{"compound": "cobalt(0001)–Sr-ended orthorhombic perovskite-structured strontium hafnate (010) interface", "method": "r²SCAN+rVV10", "metal–substrate distance [angstrom]": 2.49}
{"compound": "Ba2BiVN4", "space_group": "P4mm", "method": "rev-vdW-DF2", "computed band gap [eV]": 0.0}
{"compound": "MgAg2SiSe4", "space_group": "I-42m", "method": "PET-OMAD-S (machine-learned potential)", "lowest ω_opt(Γ) (< 0 if imaginary) [1/cm]": 41.94}
{"compound": "Zn2GeS4", "space_group": "I-42m", "method": "DFT (r2SCAN)", "electron Fröhlich coupling constant": 0.706, "electron polaron stabilization energy [meV]": 27, "e⁻ polaron eff. mass [m_0]": 0.36, "α_h": 1.38, "E_bind of the hole polaron [meV]": 52, "average ħω_LO [meV]": 37}
{"compound": "rhombohedral BaF6Sn", "space_group": "#148", "method": "GW (G0W0@r²SCAN)", "computed min. direct gap [eV]": 10.07, "Z(VBM)": 0.80, "quasiparticle renormalization factor Z at the CBM": 0.87, "computed fundamental gap including spin–orbit effects [eV]": 10.06, "computed minimum vertical band gap in the presence of SOC [eV]": 10.07}
{"compound": "monoclinic HfLi3Mn2Se6", "space_group": "#12", "method": "DFT (r2SCAN)", "plasma energy ħω_p [eV]": 1.48, "RMS Fermi velocity [×10⁵ m/s]": 2.24, "λ × ρ_0 [×10⁻¹⁶ Ω m²]": 54.5, "smallest intraband plasma frequency [eV]": 1.31, "largest principal plasma frequency [eV]": 1.72, "electrical resistivity times electron mean free path (ρ·λ) for transport along the best axis [×10⁻¹⁶ Ω m²]": 42.2}
{"compound": "monoclinic CdTe3Zn2", "space_group": "#9", "system": "holes", "method": "HSE06+SOC", "thermopower at 600 K for a doping level of 1e+18 cm⁻³ [μV K⁻¹]": 552, "thermopower at 600 K for a doping level of 1e+19 cm⁻³ [μV K⁻¹]": 355, "thermopower at 600 K for a doping level of 1e+20 cm⁻³ [μV K⁻¹]": 171, "thermopower at 600 K for a doping level of 1e+21 cm⁻³ [μV K⁻¹]": 54}
{"compound": "rhombohedral O6Pb3Sn", "space_group": "#148", "system": "-1% [11-20] uniaxial strain", "method": "DFT (PBEsol)", "mean atomic volume [Å^3/atom]": 14}
{"compound": "orthorhombic N", "space_group": "#71", "system": "under an applied pressure of 1.5 GPa", "method": "rev-vdW-DF2", "remark": "doubtful", "orientationally averaged effective hole mass (harmonic average) [m_0]": 4.241}
{"compound": "monoclinic FeO", "space_group": "#15", "method": "r²SCAN+U", "mean force-constant self-term for Fe [N/m]": 151, "mean force-constant self-term for O [N/m]": 143}
{"compound": "TiMoNiGa5", "space_group": "Pmm2", "method": "DFT (PBEsol)", "mean atomic volume [Å^3/atom]": 14}
{"compound": "cubic GeNbRh", "space_group": "#216", "system": "electrons as charge carriers", "method": "HSE06+SOC", "maximum S²σ/τ at room temperature [×10¹⁰ W/(m K² s)]": 7.6, "maximum S²σ/τ at 600 K [×10¹⁰ W/(m K² s)]": 20, "maximum S²σ/τ at 900 K [×10¹⁰ W/(m K² s)]": 37}
{"compound": "tetragonal CoNi4Pt4(100) surface", "space_group": "#139", "system": "d_slab = 4.0 Å", "method": "DFT (r2SCAN)", "DOS within ~0.2 eV of E_F [states/eV per atom]": 0.900, "spin polarization near the Fermi level [%]": -64.96, "highest spin moment of any atom [μ_B]": 2.276}
{"compound": "orthorhombic Mn3Zr2", "space_group": "#43", "method": "DFT (r2SCAN)", "mean net atomic charge of Zr from Bader analysis [e]": 1.09, "mean net atomic charge of Mn from Bader analysis [e]": -0.73}
{"compound": "La2Y4Ge3O2", "space_group": "I4/mmm", "method": "DFT (r2SCAN)", "first-neighbor distance r(Y–O) [angstrom]": 2.31, "first-neighbor distance r(La–O) [angstrom]": 2.65, "first-neighbor distance r(Y–Ge) [angstrom]": 3.00}
{"compound": "trigonal ordered Mg0.5Zn0.5O", "space_group": "#156", "method": "DFT (r2SCAN)", "root-mean-square displacement of magnesium along the c axis at 298 K [angstrom]": 0.081, "Mg RMS displacement ⊥ c at 298 K [angstrom]": 0.082, "root-mean-square displacement of zinc along the c axis at 298 K [angstrom]": 0.071, "Zn RMS displacement ⊥ c at 298 K [angstrom]": 0.091, "root-mean-square displacement of oxygen along the c axis at 298 K [angstrom]": 0.075, "O RMS displacement ⊥ c at 298 K [angstrom]": 0.083}
{"compound": "orthorhombic AuZn2Zr", "space_group": "#63", "method": "DFT (r2SCAN)", "CIELAB lightness L*": 79, "CIE 1976 a* coordinate": 0.00, "color parameter b*": 2, "metric chroma C*_ab": 2}